First-principles data

compound; symmetry; case; functional; remark; result
β-calcium tetraborate; -; electron trapped by its own lattice distortion; DFT-r2SCAN; -; "trapping energy E_trap 0.42 eV; trap level below the conduction band edge 1.21 eV; lattice distortion energy 0.79 eV; hopping barrier 0.13 eV"
La4SiSbSe2; P2/m; -; r2SCAN+rVV10; -; density of states at the Fermi energy 0.29 per eV per atom
yttrium oxide; Ia-3; V_O-mediated F_O diffusion, bixbyite, +3 charge state; DFT-HSE06; The guest and the vacancy have formal charges of one sign, so they may repel, and be kept together only by the definition; "E_mig for 3D diffusion 1.08 eV; energy of the highest-lying transition state in which the impurity atom moves 0.91 eV"
NiCoCa; Imma; -; DFT-r2SCAN; -; "net magnetization 0.43 T; spin polarisation P(EF) -46 %"
Sn4Ni2Y3; C2/m; -; DFT-r2SCAN; -; "CIELAB lightness L* 70; color coordinate a* 1; CIE b* -1; C* value in CIELAB color space 1"
SrCoGe2; Cmcm; -; DFT-r2SCAN; -; net magnetization 0.0 μB per atom
In2GaAlAs4; P-4m2; -; DFT-r2SCAN; -; "cell parameter a 4.158 Å; unit-cell edge length c 11.80 Å"
TiTlLiTe3; P2_1/m; -; r2SCAN+rVV10; -; "avg. Bader charge (Li) 0.86 e; avg. Bader charge (Tl) 0.50 e; avg. Bader charge (Ti) 1.53 e; avg. Bader charge (Te) -0.96 e"
IrO3F; Imma; -; r2SCAN+rVV10; the magnetic order is undecided; "maximum on-site magnetic moment 0.56 μ_B; net magnetization 0.18 T; Fermi-level spin polarization magnitude 15 %; lowest energy among non-FM spin configurations, referenced to FM -1 meV per magnetic atom"
AgCu4Er; F-43m; -; DFT-r2SCAN; -; "root-mean-square displacement of Er along one axis at 0 K 0.033 Å; root-mean-square displacement of Cu along one axis at 0 K 0.043 Å; root-mean-square displacement of Ag along one axis at 0 K 0.040 Å"
Ba3Sc2O6; I4/mmm; -; DFT-r2SCAN; -; "centre of the most intense infrared absorption band 297 cm⁻¹; IR intensity of the most intense mode 4071 km/mol; total IR intensity 9333 km/mol; highest polar longitudinal optical phonon frequency 681 cm⁻¹"
CaScSi2; Amm2; -; DFT-r2SCAN; -; "avg. Bader vol. (Ca) 13.5 Å^3; avg. Bader vol. (Sc) 13.4 Å^3; avg. Bader vol. (Si) 27.9 Å^3"
CrMn2Te6; P-31m; -; r2SCAN+rVV10; -; DOS at EF with SOC 0.23 per eV per atom
tantalum; P6_3/mmc; -; DFT-r2SCAN; -; "real part of the dielectric constant at a wavelength of 633 nm 7.7; ε″(633 nm) 34"
PtMg11La; C2/m; -; DFT-r2SCAN; -; "unscreened free-carrier plasma energy ħω_p 3.96 eV; minimum unscreened plasma energy over polarizations 3.59 eV; position of the lowest plasmon resonance 11.27 eV; −ε1/ε2 at 633 nm 0.98; percentage of solar radiation absorbed by an opaque slab 27 %; T_lum (film thickness 10 nm) 26 %"
CdHg2MgTe4; I-42m; In_Cd, under the most favorable growth conditions for the defect; r2SCAN+rVV10 with HSE06 band edges; -; E_form (EF at midgap) -0.08 eV
CrInCl6; C2; -; DFT-r2SCAN; -; volume per atom 26 Å³ per atom
GaZnBa4; P4/mmm; -; r2SCAN+rVV10; -; B0 16 GPa
Sc2S0.75Se2.25; Fddd; configurationally random alloy; DFT-r2SCAN; -; "heat of mixing 5.0 meV per atom; alloy interaction parameter 0.045 eV per shared site; mass density 4.12 g/cm³; (V − V_Vegard)/V_Vegard 0.0 %"
Al3CuTi2; P3m1; -; PET-OMat-S (machine-learned potential); -; "polycrystalline shear modulus in the Voigt-Reuss-Hill approximation 44.84 GPa; aggregate Young's modulus Y (VRH) 116.5 GPa; second-order elastic constant C11 141.3 GPa; second-order elastic constant C12 74.22 GPa; second-order elastic constant C13 54.80 GPa; second-order elastic constant C33 227.7 GPa"
Cr2Ho2O7; I4_1/a; double counting: following, kelvin: 600; PBEsol+DMFT at 600 K; 4f levels left out; proportion of states on the magnetic ions at that gap's poorer edge 0.00 %
Zn7MgSe8; F-43m; Cr_Mg; DFT-HSE06; -; "zero-phonon energy for electron capture at a centre of charge +1 1.92 eV; lattice relaxation energy for electron capture by the +1 charge state 0.33 eV; average phonon energy for electron capture in charge state +1 25 meV; lower bound on the Huang–Rhys factor S for electron capture in charge state +1 13.1; classical barrier for nonradiative electron capture in the +1 charge state 1.90 eV; vertical emission energy for radiative electron capture by the +1 state 1.59 eV"
UInKCl6; P-31c; -; r2SCAN+U; -; volume per atom 35 Å³ per atom
RhWTa6; I4/mmm; -; DFT-r2SCAN; -; "real part of the dielectric constant at a wavelength of 633 nm -4.6; ε″(633 nm) 26"
Sn3Rh4Sb; Pm; -; DFT-r2SCAN; -; B0 137 GPa
9R-barium metasilicate; -; V_Si, Wyckoff 6c, x = 0, y = 0, z = 0.38, in the chemical potential limit that most favors the defect; r2SCAN with HSE06 band edges; -; "E_form at the VBM (q = +2) 3.28 eV; E_form at the VBM (q = +1) 3.71 eV; E_form at the VBM (q = 0) 3.72 eV; E_form at the VBM (q = -1) 4.91 eV; E_form at the VBM (q = -2) 4.95 eV; E_form at the VBM (q = -3) 6.35 eV"
La3YO6; R-3; -; DFT-r2SCAN; -; "avg. Bader charge (La) 2.10 e; avg. Bader charge (Y) 2.20 e; avg. Bader charge (O) -1.42 e"
PdCs2Se2; Immm; -; r2SCAN+rVV10; -; "modulus of rigidity 10.8 GPa; modulus of elasticity in tension 29.0 GPa; Poisson ratio (ν) 0.35; mass density 5.56 g/cm³; inverse volume compressibility 30.5 GPa; universal elastic anisotropy index 11"
LiAgAlInS4; I-4; +0.75% shear strain between [001] and [100]; DD-r2SCANH; -; calculated energy band gap 3.7 eV
ZnMn2C; R3m; -; DFT-r2SCAN; -; "volume-specific absorption cross-section σ_abs/V of a small sphere in H₂O (400–700 nm) 16 μm²/μm³; volume-specific absorption cross-section σ_abs/V of a small sphere in H₂O (700–1350 nm) 5.4 μm²/μm³"
HgAl11Nb12Hf6; Amm2; -; DFT-HSE06; -; electronic DOS in a window of about ±0.4 eV centered on the Fermi energy 0.529 states/eV per atom
cubic zirconium tungstate; P2_13; -; HSEsol; -; formation energy -2.5 eV atom⁻¹